Calculations on Cu4SnAs10 in R3m with r2SCAN meta-GGA yield a formation energy of 0.00 eV atom⁻¹.

With HSE06 hybrid DFT, we obtain for zinc silicate in Pbca, No. 61 a high-frequency dielectric constant of 3.04, a refractive index of 1.74, an optical birefringence of 0.025, a sub-gap reflectivity R of 0.073 and an optical polarizability of 7.78 Å³ per formula unit. Measurements on Zn2SiO4 (willemite, R-3) find a refractive index of 1.691 (at 589 nm). Measurements on Zn2SiO4 (β) find a size of the birefringence of 0.009 (at 589 nm).